Simulation summary

Task: estimate the r²SCAN result for triclinic Mn5Cr6VO16 (P1) (remark: another spin order may be lower).
Answer: magnetic moment per formula unit 5.99 μB

Q: What does WC give for hexagonal Cd2MnS3 (P63mc) (remark: not the ground state)?
A: The magnetic moment per formula unit is 5.00 μB.

Task: estimate the HSE03 result for BaSrTiRuO6 (F-43m) (remark: another spin order may be lower).
Answer: magnetic moment per formula unit 2.0 μB

Task: estimate the r²SCAN result for hexagonal ScMgGa (P-62m).
Answer: magnetic moment per formula unit 0.46 μB

Task: estimate the r²SCAN+rVV10 result for Ti4VTe4 (I4/m).
Answer: magnetic moment per formula unit 0.00 μB

Q: What does TM give for tetragonal Fe5Ga2Si (I4/mmm) (remark: other calculations of this phase find no net moment)?
A: The magnetic moment per formula unit is 2.29 μB.

Q: What does r²SCAN+rVV10 give for rhombohedral manganese tribromide (R3)?
A: The magnetic moment per formula unit is 4.0 μB.

Q: What does r²SCAN give for monoclinic Ag2Co2O3 (P21/c)?
A: The magnetic moment per formula unit is 0.00 μB.

Q: What does r²SCAN give for monoclinic NaVF4 (P21/c) (remark: other calculations of this phase find no net moment)?
A: The magnetic moment per formula unit is 2.00 μB.

Q: What does r²SCAN give for tetragonal Li2Mn2GeAs (P4mm)?
A: The magnetic moment per formula unit is 0.00 μB.

Task: estimate the r²SCAN+rVV10 result for orthorhombic TlSrI3 (Cmcm).
Answer: magnetic moment per formula unit 0.00 μB

Task: estimate the r²SCAN result for orthorhombic V2SiO4 (Pnma) (remark: the magnetic order is undecided).
Answer: magnetic moment per formula unit 0.00 μB